First-principles data

When SnAg₂BeSe₄ (I4̄2m, #121) (ε_biax = +2% in the (001) plane) is calculated with PET-MAD-S 1.6 (machine-learned potential), the atomic volume is 25 Å^3/atom. When an Ir₂SrBa₃O₉(001) slab (C2/c, #15) (top layer a half layer of BaO, then O and Ir) is calculated with r²SCAN, the average surface stress (f_xx + f_yy)/2 (positive in tension) is -1.2 N/m. When SrSnSiO5 (C2/c) is calculated with r²SCAN, the calculated SOC-corrected minimum direct gap is 4.17 eV. We ran PBEsol on LaNi3Zn2 (Cmmm) and found that its atomic volume is 15 Å^3/atom. When PtMo₁₂Si₃ (Pmmm, #47) is calculated with r²SCAN, the average atomic basin volume of molybdenum from Bader analysis is 14.5 Å³, the average atomic basin volume of platinum from Bader analysis is 18.6 Å³ and the average atomic basin volume of silicon from Bader analysis is 14.7 Å³. When NiNa₂Cl₅ (P2₁/m, #11) is calculated with r2SCAN+U+rVV10, the splitting between the top valence band and the next same-spin band is 0.00 eV. When Pt₂Nb (Immm, #71) is calculated with r²SCAN, the lowest optical phonon frequency at Γ (imaginary shown as negative) is 104.8 1/cm, the electron-phonon coupling constant λ is 0.427 and the electron MFP at room temperature is 8.376 nm. We ran BEEF-vdW on Y₂TeSe (R3m, #160) (under uniaxial strain of +1.5% in the [112̄0] direction) and found that its calculated electronic band gap is 0.0 eV. When PtSrBa (P3m1, #156) is calculated with r2SCAN+rVV10, the atomic volume is 41 Å^3/atom. We ran r2SCAN+D4 on GeTeS (P2₁/c, #14) and found that its net magnetization is 0.0 Bohr magnetons per atom. We ran r²SCAN on Au₃PtLa₄ (Pmm2, #25) and found that its optical absorption per unit volume of a small spherical particle in water between 400 and 700 nm is 27 μm²/μm³ and its optical absorption per unit volume of a small spherical particle in water between 700 and 1350 nm is 6.4 μm²/μm³. We ran r²SCAN on Eu5Ru2O12 (C2/m) (at 600 K) and found that its cubic anharmonic force as a percentage of the harmonic force at classical thermal displacements is 23, its four-phonon percentage of the total scattering rate of heat-carrying phonons is 8 and its percent of lattice heat conduction due to interband phonon tunneling is 11. We ran r²SCAN on the Mössbauer hyperfine parameters of 121Sb in Li₆KSbO₆ (R3̄m, #166) and found that its isomer shift at Sb nuclei (InSb standard) is 7.87 mm/s, its Sb quadrupole coupling constant is -1.36 mm/s, its electric field gradient (EFG) V_zz at antimony nuclei is 3.10 ×10²¹ V/m² and its asymmetry parameter η of the Sb EFG tensor is 0.00. When In₂La₅Ge (Pbam, #55) is calculated with r²SCAN, the electric field gradient (EFG) V_zz at indium nuclei is 5.96 ×10²¹ V/m², the asymmetry parameter η of the In EFG tensor is 0.51, the absolute value of the nuclear quadrupole coupling constant of indium is 111 MHz, the In NQR frequency ν_NQR (highest line) is 18.1 MHz, the electric field gradient (EFG) V_zz at germanium nuclei is 5.85 ×10²¹ V/m² and the asymmetry parameter η of the Ge EFG tensor is 0.61. We ran HSE06 on BaCoCl4 (I41/amd) and found that its size of the largest magnetic moment inside any cobalt atomic sphere is 2.60 Bohr magnetons. When NbHfC₂ (P4/mmm, #123) is calculated with r²SCAN, the atomic volume is 12 Å^3/atom. When GaCu₂LaSr₂O₇ (Ima2, #46) (evaluated at temperature T = 300 K) is calculated with r²SCAN, the κ_ph is 3.0 W/(m K), the κ_lat without phonon-isotope scattering is 3.0 W/(m K), the lattice thermal conductivity at a grain size of 100 nm is 2.5 W/(m K), the lattice component of thermal diffusivity is 1.2 mm²/s, the constant-volume volumetric heat capacity ρc_v is 2.57 MJ/(m³ K) and the heat-capacity-weighted mean anharmonic linewidth relative to frequency (%) is 2.8. When Au₂Pd₄Mn (P1, #1) is calculated with r²SCAN, the average atomic basin volume of manganese from Bader analysis is 10.9 Å³, the average atomic basin volume of palladium from Bader analysis is 15.7 Å³ and the average atomic basin volume of gold from Bader analysis is 17.8 Å³. We ran HSE06 on Mg₃BaO₄ (Cmmm, #65) (remark: doubtful: it includes the strain energy of another functional's geometry) and found that its formation enthalpy is -2.4 eV/atom. When SnHgRa₂ (Fm3̄m, #225) (temperature: 300) is calculated with Boltzmann equation in r2SCAN, the average κ_L at room temperature (BTE, r2SCAN) is 0.43 W/(m K), the smallest eigenvalue of the κ_L tensor at room temperature (r2SCAN-BTE) is 0.43 W/(m K), the ratio of maximum to minimum directional lattice thermal conductivity at room temperature from the Boltzmann transport equation with the r2SCAN functional is 1.00, the mean phonon Γ/ω at room temperature (r2SCAN BTE) is 5.98 % and the fraction of the phonon thermal conductivity carried by interband tunneling at room temperature (r2SCAN BTE) is 12.82 %. When GaZnPdRu (F4̄3m, #216) is calculated with mBEEF, the atomic volume is 13 Å^3/atom. We ran r2SCAN+rVV10 on LiPb(112̄0) [R3̄m] on GdTaO₄(001) [P2/c], lattice match 3 (remark: this method failed a lab check: work of separation) and found that its work of separation is 0.939 J/m². We ran r2SCAN+U on NiSr₂O₄ (Fd3̄m, #227) and found that its μ_Ni is 2.02 Bohr magnetons and its μ_O is 0.40 Bohr magnetons. When negative charge carriers (e⁻) in In₂SbP (I4̄2d, #122) is calculated with r2SCAN+SOC (remark: The undoped crystal's own electrons and holes change the coefficient by 10 μV/K or more up to 10¹⁸ per cm³ at 900 K, and the second set's often at heavier doping and lower temperature too. Those values hang on the gap, and on giving electrons and holes the same relaxation time. r2SCAN usually makes a gap too narrow. HSE06 gives these bands a gap of 0.69 eV), the Seebeck coefficient at 600 K and a carrier concentration of 1e+18 cm⁻³ is -196 uV/K and the Seebeck coefficient at 600 K and a carrier concentration of 1e+19 cm⁻³ is -77 uV/K. We ran GW (G0W0 from r2SCAN) on Ca2YSbO6 (R-3) and found that its calculated E_g^dir is 6.81 eV, its VBM quasiparticle weight Z is 0.78, its quasiparticle weight at the conduction band minimum is 0.84, its calculated E_g (with SOC) is 6.53 eV and its calculated SOC-corrected minimum direct gap is 6.81 eV. When Sc₂PbSe₄ (Pnma, #62) is calculated with r2SCAN+rVV10, the m_e* (DOS) is 1.2 m_0, the effective density of states in the conduction band at room temperature is 3.1e+19 cm^-3, the energy separation to the next conduction band is 0.00 eV, the hole mass is 0.99 m_0, the m_dh* is 1.1 m_0 and the N_v at room temperature is 3e+19 cm^-3. We ran r2SCAN+U on V2O2F3 (Cc) and found that its distance to the convex hull is 40 meV atom⁻¹ and its crystal density is 3.90 g/cm³. When W₂PuNaO₈ (I4̄, #82) is calculated with r2SCAN+U, the number of 6d electrons per plutonium atom in filled states is 1.1, the centroid of the occupied Pu 6d PDOS (E_VBM = 0) is -5.47 eV, the number of 5f electrons per plutonium atom in filled states is 5.2, the centroid of the occupied Pu 5f PDOS (E_VBM = 0) is -0.65 eV, the number of 5d electrons per tungsten atom in filled states is 3.1 and the centroid of the occupied W 5d PDOS (E_VBM = 0) is -6.00 eV. We ran PBEsol on the (001) surface of Co2Pt2Ni3 (I4/mmm) (12.2 Å film) and found that its surface formation energy is 1.9 J/m². When YBO₃ (yttrium borate) (P1̄, #2) (evaluated at temperature T = 600 K) is calculated with r²SCAN, the lattice thermal conductivity along the a axis within a single 100 nm grain is 2.0 W/(m K), the lattice contribution to the thermal conductivity along b within one grain of size 100 nm is 2.1 W/(m K) and the κ_L along c in a single 100 nm grain is 1.9 W/(m K). When TaCu₂ScO₆ (R3, #146) is calculated with PET-OMat-S (machine-learned potential), the atomic volume is 11 Å^3/atom. When an Ir₂BaSi₉(111) slab (C2/c, #15) (top layer BaSi, then 4 Si) is calculated with r²SCAN, the WF is 3.5 eV.